DFT results

At the r²SCAN level, YAlO₂S (P4mm) shows a highest phonon frequency of 722 cm-1, a highest longitudinal phonon frequency at gamma of 669 cm-1, a mean phonon frequency of 355 cm-1, a Debye temperature of the mean phonon frequency of 682 K, a widest phonon gap of 0 cm-1 and a zero point energy of 66.1 meV/atom. At the r²SCAN level, Cu3V2O9(O2) (C2/m) (remark: has imaginary modes; may be too low, without LO-TO splitting) shows a highest phonon frequency of 1591 cm-1. At the r²SCAN level, CuS₂O₇ (P-1) shows a highest phonon frequency of 1373 cm-1, a highest longitudinal phonon frequency at gamma of 1373 cm-1, a mean phonon frequency of 517 cm-1, a Debye temperature of the mean phonon frequency of 992 K, a widest phonon gap of 234 cm-1 and a zero point energy of 96.1 meV/atom. At the r²SCAN level, Y3ONTe2 (Pnma) shows a highest phonon frequency of 634 cm-1, a highest longitudinal phonon frequency at gamma of 634 cm-1, a mean phonon frequency of 223 cm-1, a Debye temperature of the mean phonon frequency of 427 K, a widest phonon gap of 87 cm-1 and a zero point energy of 41.4 meV/atom. At the r²SCAN level, ordered Mg₀.₈₇₅Cd₀.₀₆₂₅Zn₀.₀₆₂₅O (P4/mmm) shows a highest phonon frequency of 721 cm-1, a highest longitudinal phonon frequency at gamma of 709 cm-1, a mean phonon frequency of 374 cm-1, a Debye temperature of the mean phonon frequency of 717 K, a widest phonon gap of 23 cm-1 and a zero point energy of 69.5 meV/atom. At the r²SCAN level, Ba₄Ir₃O₁₀ (P2₁/c) (remark: may be too low, without LO-TO splitting) shows a highest phonon frequency of 662 cm-1. At the r²SCAN level, In₂Ti₂O₇ (C2/m) shows a highest phonon frequency of 977 cm-1, a highest longitudinal phonon frequency at gamma of 977 cm-1, a mean phonon frequency of 365 cm-1, a Debye temperature of the mean phonon frequency of 701 K, a widest phonon gap of 38 cm-1 and a zero point energy of 67.9 meV/atom. According to r2SCAN+rVV10, ReNCl4 (I4) has a highest phonon frequency of 1181 cm-1, a highest longitudinal phonon frequency at gamma of 1071 cm-1, a mean phonon frequency of 254 cm-1, a Debye temperature of the mean phonon frequency of 488 K, a widest phonon gap of 650 cm-1 and a zero point energy of 47.3 meV/atom. According to r²SCAN, Cr4Se3S3 (R3) has a highest phonon frequency of 369 cm-1, a highest longitudinal phonon frequency at gamma of 354 cm-1, a mean phonon frequency of 217 cm-1, a Debye temperature of the mean phonon frequency of 416 K, a widest phonon gap of 20 cm-1 and a zero point energy of 40.4 meV/atom. At the r²SCAN level, Cr₂HfS₄ (C2/m) shows a highest phonon frequency of 360 cm-1, a mean phonon frequency of 212 cm-1, a Debye temperature of the mean phonon frequency of 407 K, a widest phonon gap of 11 cm-1, a zero point energy of 39.4 meV/atom and an isochoric specific heat at 298 K of 0.386 J/(g K). At the r²SCAN level, wesselsite (strontium copper tetrasilicate) shows a highest phonon frequency of 1292 cm-1, a mean phonon frequency of 493 cm-1, a Debye temperature of the mean phonon frequency of 945 K, a widest phonon gap of 180 cm-1, a zero point energy of 91.6 meV/atom and an isochoric specific heat at 298 K of 0.612 J/(g K). According to r²SCAN, B2 VRu has a highest phonon frequency of 313 cm-1, a mean phonon frequency of 170 cm-1, a Debye temperature of the mean phonon frequency of 326 K, a widest phonon gap of 0 cm-1, a zero point energy of 31.7 meV/atom and an isochoric specific heat at 298 K of 0.308 J/(g K). At the r²SCAN level, ScAu₄ (I4/m) shows a highest phonon frequency of 225 cm-1, a mean phonon frequency of 111 cm-1, a Debye temperature of the mean phonon frequency of 214 K, a widest phonon gap of 70 cm-1, a zero point energy of 20.7 meV/atom and an isochoric specific heat at 298 K of 0.145 J/(g K). According to r²SCAN, BaSi2O5 (Pnma) has a highest phonon frequency of 1137 cm-1, a highest longitudinal phonon frequency at gamma of 1137 cm-1, a mean phonon frequency of 472 cm-1, a Debye temperature of the mean phonon frequency of 906 K, a widest phonon gap of 106 cm-1 and a zero point energy of 87.8 meV/atom. In experiments on Ni2TiAl (Fm-3m), the Debye temperature is 411 K (Heusler). According to r²SCAN, Heusler Ni₂TiAl has a highest phonon frequency of 358 cm-1, a mean phonon frequency of 206 cm-1, a Debye temperature of the mean phonon frequency of 395 K, a widest phonon gap of 43 cm-1, a zero point energy of 38.3 meV/atom and an isochoric specific heat at 298 K of 0.473 J/(g K). At the r²SCAN level, Ca₂MnGaS₅ (Cmc2₁) (remark: may be too low, without LO-TO splitting) shows a highest phonon frequency of 409 cm-1.